DFT results

crystal & space group & theory & result \\
\hline
Na$_3$Tl$_2$AcO$_6$ & C2/m, no. 12 & r2SCAN meta-GGA & unit cell volume 356.6 Å³; number of formula units Z 2 \\
NbTiSi & P$\bar{6}$2m, no. 189 & rev-vdW-DF2 & unit-cell volume 142.8 Å³; number of atoms in the cell 9 \\